Simulation summary

Au₃Sb₄Sr₂Zr [P4̄m2, No. 115] was studied in DFT (LDA), where its conventional cell volume (10 atoms) equals 251.5 Å³.
Within PBE0, B11 AgTi is found to have a cell volume V of 69.00 Å³ and a number of formula units Z of 2.
Within r2SCAN+rVV10, Heusler Ga₂LiRh is found to have a unit cell volume (Z = 4) of 214.6 Å³ and a volume per atom of 13.41 Å³.
Within r2SCAN-L, LaMg₂Zn₂ [Fmmm, No. 69] is found to have a unit cell volume of 452.6 Å³ and a number of formula units Z of 4.
Within r2SCAN+rVV10, C₁₄H₁₂N₂O₅S [P2₁, No. 4] is found to have a conventional cell volume of 651.4 Å³ and a number of formula units Z of 2.
zinc-blende BP [F-43m] was studied in DFT-r2SCAN, where its volume of the unit cell equals 93.36 Å³, its number of formula units Z equals 4 and its volume per atom equals 11.67 Å³.
Si3C2Ge [I-4m2] was studied in MACE-MPA-0 (machine-learned potential) (remark: doubtful: it relaxed to a cell whose proportions differ from the given one's by over 8%), where its unit cell volume equals 159.7 Å³ and its number of formula units Z equals 2.
B₂FeNi [I4₁md, No. 109] was studied in MACE-MPA-0 (machine-learned potential), where its unit cell volume (16 atoms) equals 124.8 Å³.
Within rev-vdW-DF2, In₂Se₄Sn [C2/m, No. 12] is found to have a conventional cell volume (Z = 2) of 384.7 Å³.
Within PET-OMat-S+D3(BJ) (machine-learned potential), C₂₈H₃₀O₂S₂ [P1̄, No. 2] is found to have a unit cell volume of 570.3 Å³ and a number of atoms in the cell of 62.
Within DFT-r2SCAN, Cd₂InPd [P6₃/mmc, No. 194] is found to have a unit cell volume of 161.8 Å³ and a number of atoms in the cell of 8.
AlN₂Sc [C2/m, No. 12] was studied in DFT (LDA), where its cell volume V equals 153.2 Å³ and its number of formula units Z equals 4.
Within DFT-PBEsol, ilmenite-type O₃SnZn [R3̄, No. 148] is found to have a conventional cell volume (hexagonal axes) of 342.2 Å³, a number of atoms in the cell of 30 and a volume per atom of 11.41 Å³.
Within DFT-PBE, O₃RuSr [P4/mbm, No. 127] is found to have a unit cell volume of 125.0 Å³ and a number of atoms in the cell of 10.
Within r2SCAN+rVV10, Ag₂GaPtSc₄ [R3̄m, No. 166] is found to have a cell volume V (hexagonal axes) of 450.3 Å³ and a number of formula units Z of 3.
Within PET-MAD-S 1.6 (machine-learned potential), AlGaIn₄Sb₆ [Cm, No. 8] is found to have a cell volume of 791.4 Å³ and a number of formula units Z of 2.